Computed values

Formula, Symmetry, System, Method, Remark, Result
ordered Ag₂GaBSe₀.₁₂₅S₃.₈₇₅(011) surface, P1, -, r2SCAN, -, surface energy 0.36 J/m^2
BiPtScO6, P42nm, -, r2SCAN shifted to the HSE06 gap, -, refractive index at 589 nm (E ⊥ c) 2.65; refractive index n_c at 589 nm 3.05
La₃Rh₂IrSn₃, P6̄2m, -, r2SCAN, -, average Bader volume of La 21.6 Å3; average Bader volume of Rh 24.7 Å3; average Bader volume of Ir 24.4 Å3; average Bader volume of Sn 23.1 Å3
RuAl(111)/SrGeTeO₆(112̄2) stack, -, -, r2SCAN+rVV10, -, minimum interfacial distance 1.78 angstrom; interface dipole potential step ΔV 0.45 eV
Mg₂PdPt₆, P4₂/mnm, -, r2SCAN, -, average Bader volume of Mg 5.0 Å3; average Bader volume of Pd 16.9 Å3; average Bader volume of Pt 18.4 Å3
ZrIrIn2, Cmcm, -, r2SCAN, -, mean Bader charge on zirconium atoms 1.55 e; mean Bader charge on iridium atoms -1.71 e; mean Bader charge on indium atoms 0.08 e
LiBC2O6, I-42d, -, HSE06, -, calculated E_g 7.04 eV
Y₄Rh₂Pd, I4̄2d, -, r2SCAN, -, interband part of Im ε(ω) at a photon energy of 0.5 eV 63; interband part of Im ε(ω) at a photon energy of 0.75 eV 46; interband part of Im ε(ω) at a photon energy of 1 eV 29; interband part of Im ε(ω) at a photon energy of 1.25 eV 30; interband part of Im ε(ω) at a photon energy of 1.5 eV 26; interband part of Im ε(ω) at a photon energy of 2 eV 25
Na2AcCrH8, P-3m1, -, r2SCAN, -, hydrogen 1s occupation number per atom 1.3; occupied H 1s band centre relative to the VBM -2.26 eV
Ba₃P₄, Fdd2, electrons as charge carriers, r2SCAN+SOC, "The undoped crystal's own electrons and holes change the coefficient by 10 μV/K or more up to 10¹⁸ per cm³ at 600 K and up to 10¹⁹ at 900 K, and the second set's often at heavier doping and lower temperature too. Those values hang on the gap, and on giving electrons and holes the same relaxation time. r2SCAN usually makes a gap too narrow. HSE06 gives these bands a gap of 1.09 eV", 900 K Seebeck coefficient when doped to 1e+18 carriers per cubic centimeter -279 uV/K; 900 K Seebeck coefficient when doped to 1e+19 carriers per cubic centimeter -433 uV/K; 900 K Seebeck coefficient when doped to 1e+20 carriers per cubic centimeter -277 uV/K; 900 K Seebeck coefficient when doped to 1e+21 carriers per cubic centimeter -107 uV/K
YPd₅Ag₂, I4/mmm, -, r2SCAN, -, CIE 1976 lightness 80; a* -1; CIELAB b* 5; chroma C* 5
Sn₂Si₅C(010) surface, Cm, 5.8 Å film, PET-OMAD-S (machine-learned potential), -, surface energy 1.08 J/m^2